{"compound": "Tb2PtAl6Si4", "space_group": "R-3m", "method": "r²SCAN", "absorptive part of the interband relative permittivity at 0.5 eV": 15, "absorptive part of the interband relative permittivity at 0.75 eV": 17, "absorptive part of the interband relative permittivity at 1 eV": 21, "absorptive part of the interband relative permittivity at 1.25 eV": 18, "absorptive part of the interband relative permittivity at 1.5 eV": 17, "absorptive part of the interband relative permittivity at 2 eV": 25}
{"compound": "Ni2RhZn", "space_group": "Cmmm", "method": "r²SCAN", "Curie temp. [K]": 118, "molecular-field ordering temperature [K]": 151, "Curie-Weiss temperature θCW [K]": 151, "energy width of the spin-wave spectrum [meV]": 390}
{"compound": "CoFe4Sn2", "space_group": "R-3m", "system": "under 3 GPa pressure", "method": "SCAN+rVV10", "net magnetization [μB/atom]": 1.66}
{"compound": "Ba2ScTe5Y", "space_group": "Cmc21", "method": "r2SCAN+rVV10", "Bader volume averaged over Ba sites [Å³]": 28.6, "Bader volume averaged over Y sites [Å³]": 16.9, "Bader volume averaged over Sc sites [Å³]": 12.8, "Bader volume averaged over Te sites [Å³]": 46.7}
{"compound": "ordered CaHg0.75Cd0.25", "space_group": "R-3m", "method": "r²SCAN", "shortest Ca–Hg distance [Å]": 3.22, "shortest Ca–Cd distance [Å]": 3.28}
{"compound": "MgO7P2Sn", "space_group": "P-1", "method": "r²SCAN", "energy above hull (E_hull) [meV per atom]": 53, "atomization energy per atom [eV/atom]": 5.24, "calculated density [g/cc]": 3.89, "energy of formation including the spin-orbit interaction [eV/atom]": -2.361}
{"compound": "F6InNaSr", "space_group": "P312", "system": "under 7.5 GPa pressure", "method": "r²SCAN", "average volume per atom [Å3/atom]": 14.1}
{"compound": "GeRuTe", "space_group": "P21/c", "method": "r²SCAN", "E_form [eV/atom]": -0.26}